Simulation summary

* Ba4Pd4TeSe3 (Imm2, No. 44): DFT (r2SCAN) crystal density 6.956 g/cm³, ⟨dNN⟩ 2.875 Å, unit-cell parameter a 4.579 Å, unit-cell parameter b 17.59 Å, cell length c 7.938 Å, Te–neighbour distance averaged over the 3 closest atoms 2.690 Å
* Ag2F5 (P-1): hybrid DFT (HSE06) max abs(m) in Ag atomic spheres 0.58 μB
* KMgCoH6 (P312, No. 149): DFT (r2SCAN) energy separation between the two highest valence bands 0.01 eV
* antimony sulfobromide (C2/m, No. 12), pressurized to 2 GPa: DFT (LDA) frequency of the lowest Γ-point optical mode (negative values denote imaginary frequencies) 57.10 cm⁻¹
* Ba2Fe3RuGe4 (C2, No. 5): DFT (r2SCAN) crystal density 6.44 g/cm³, formation energy with respect to competing phases 183 meV/atom, crystal binding energy relative to isolated atoms 4.23 eV per atom, density of states at the Fermi level 0.56 per eV per atom
* Ga3AsBi2 (Cmc21, No. 36): DFT (r2SCAN) density of electronic states g(E) within roughly 0.4 eV on either side of the Fermi level 0.060 states/eV per atom
* RaSr2MgSi2O8 (P-3m1): DFT (r2SCAN) convex hull distance ΔE_hull 0.0 meV/atom, crystal binding energy relative to isolated atoms 6.01 eV per atom, crystal density 5.41 g/cm³, heat of formation with spin-orbit effects included -3.241 eV per atom
* Sr2MgSb2 (Cmc21, No. 36): r²SCAN + spin-orbit coupling (remark: The undoped crystal's own electrons and holes change the coefficient by 10 μV/K or more up to 10¹⁸ per cm³ at 900 K, and the second set's often at heavier doping and lower temperature too. Those values hang on the gap, and on giving electrons and holes the same relaxation time. r2SCAN usually makes a gap too narrow. HSE06 gives these bands a gap of 1.17 eV) σ/τ (undoped, 600 K) 0.00019 ×10¹⁸ per Ω m s, σ/τ (undoped, 900 K) 0.010 ×10¹⁸ per Ω m s
* TaRu2Sb (P4/mmm, No. 123): MS2 volume 15.9 A^3/atom
* BaBiSe3 (C2/m): r²SCAN+rVV10 smallest selenium–selenium separation d_min 2.43 Å, first-neighbor distance r(Bi–Se) 2.66 Å, first-neighbor distance r(Ba–Se) 3.24 Å
* SrLi2Ni (Cmcm), on the lattice of SrLi2Pd: DFT-PBEsol density of electronic states g(E) within roughly 0.2 eV on either side of the Fermi level 0.438 states/eV per atom, Voigt–Reuss–Hill shear modulus 13.29 GPa, E_Hill 33.10 GPa, Voigt-Reuss-Hill Poisson ratio ν_VRH 0.245, polycrystalline P-wave velocity 3.671 km/s, transverse elastic wave velocity in the polycrystal 2.132 km/s
* Mg3Au2Zn2 (Cmmm): DFT (r2SCAN) second-order elastic constant C44 20.4 GPa, second-order elastic constant C55 38.9 GPa, second-order elastic constant C66 47.8 GPa
* Ti2ReOs (Fm-3m, No. 225): DFT-PBEsol volume 14.5 A^3/atom
* In2SiO5 (P-1, No. 2), In-site Mg (site 4 of 4), 1 of 8 replaced: hybrid DFT (HSE06) calculated widest DOS gap near the Fermi level EF 3.853 eV, calculated occupied-unoccupied gap 0.240 eV, net spin magnetic moment per cell 1 μB, highest spin moment of any atom 0.421 μB
* Ti17O24N6 (C2, No. 5): r²SCAN+U bulk modulus B 179 GPa
* SrZnNi(PO4)2 (P-1, No. 2): r²SCAN+U vibrational free energy at 50 K 84 meV/atom, vibrational free energy at 100 K 83 meV/atom, vibrational free energy at 200 K 74 meV/atom, vibrational free energy at 298 K 59 meV/atom, vibrational free energy at 600 K -21 meV/atom, vibrational free energy at 1000 K -178 meV/atom
* BaSrPt2 (Amm2): DFT (r2SCAN) density of electronic states at εF 0.10 per eV per atom
* C14H14CuN4O8 (P-1, No. 2): r²SCAN+rVV10 shear modulus G 9.2 GPa, Young's modulus 24.5 GPa, Poisson's ratio ν 0.32, crystal density 1.99 g/cm³, bulk modulus B 19.7 GPa, AU 3.7
* krieselite (Al2GeO4F2), Al vacancy, at the defect's most favorable μ limit: r²SCAN with HSE06 band edges ΔEf(q = +1) with the Fermi energy at the VBM 7.53 eV, ΔEf(q = -2) with the Fermi energy at the VBM 11.75 eV, ΔEf(q = -3) with the Fermi energy at the VBM 15.69 eV
* gamma-tellurium dioxide (P212121, No. 19), O-site Cl, Wyck. 4a, frac. coords. 0.17 0.25 0.22: hybrid DFT (HSE06) (0/+) CTL above the VBM 2.98 eV, (0/+) CTL below the CBM 1.27 eV, (-/0) CTL above the VBM 3.11 eV, (-/0) CTL below the CBM 1.14 eV
* La2Cu2O2TeS (P4mm, No. 99), O-site N, at the defect's most favorable μ limit: r²SCAN with HSE06 band edges formation energy with the Fermi level at midgap 1.54 eV
* a-AlN, Ag interstitial defect, averaged over sites, Fermi level at the valence band maximum, referenced to fcc Ag: DFT (r2SCAN) (remark: the same calculation in HSE06 failed its lab check in oxides; a learned potential made the glass) formation energy in charge state +2 2.01 eV, formation energy in charge state +1 1.70 eV, formation energy in charge state 0 3.94 eV, formation energy in charge state -1 6.15 eV
* Rb2NaTiBr6 (C2/m, No. 12): r²SCAN+U+rVV10 first-neighbor distance r(Ti–Br) 2.57 Å, first-neighbor distance r(Na–Br) 2.83 Å, first-neighbor distance r(Rb–Br) 3.48 Å
* monoclinic wolframite-type copper tungstate (P2/c, No. 13), calculated at 600 K: DFT (r2SCAN) frequency at 50% cumulative lattice thermal conductivity for 100 nm grains 83 cm⁻¹, frequency at 90% cumulative lattice thermal conductivity for 100 nm grains 441 cm⁻¹
* TiV15O24 (P1): r²SCAN+U second-order elastic constant C45 -1.2 GPa, second-order elastic constant C46 -2.9 GPa, second-order elastic constant C56 -10.8 GPa
* TeSeO4 (Cc, No. 9), O-site N, 4a site (0.19, 0.39, 0.18), most favorable growth conditions for the defect: r²SCAN with HSE06 band edges (remark: further charges may be stable) ΔEf(q = +1) with the Fermi energy at the VBM 3.17 eV, ΔEf(q = 0) with the Fermi energy at the VBM 4.20 eV, ΔEf(q = -1) with the Fermi energy at the VBM 5.09 eV
* Mo2VReS8 (Imm2): rev-vdW-DF2 me* 0.73 m0
* V2Sn3S6Se4 (P3m1, No. 156): TM (remark: doubtful: the average over energy may be far from the value at the Fermi level itself, and can even change the other way) density of electronic states g(E) within roughly 0.4 eV on either side of the Fermi level 0.375 states/eV per atom
* Rh2Cu5 (C2/c, No. 15): DFT (r2SCAN) E_form 0.06 eV per atom
* gallium fluoride (R-3c, No. 167): optB86b-vdW E_form -2.70 eV per atom; vs experiment: formation enthalpy -278 kcal/mol (single crystal, 298 K)
* FrCo3O6 (C2/m, No. 12): hybrid DFT (HSE06) max abs(m) in Co atomic spheres 1.04 μB
* amorphous Cu64La23Mg13: DFT (r2SCAN) (remark: a learned potential made the glass; this method failed its lab check) total thermal conductivity at 100 K 2.23 W/mK, total thermal conductivity at 150 K 3.21 W/mK, total thermal conductivity at 200 K 4.17 W/mK, total thermal conductivity at 250 K 5.12 W/mK, total thermal conductivity at 400 K 7.89 W/mK, total thermal conductivity at 500 K 9.73 W/mK